Simulation summary

formula & space group & method & result \\
\hline
AgBaSbSe3 & #11 & DFT-LDA & unit cell volume (Z = 2) 314.2 Å³ \\
InO7Ti2Y & #74 & r²SCAN+rVV10 & volume of the conventional unit cell 500.2 Å³; number of formula units Z 4 \\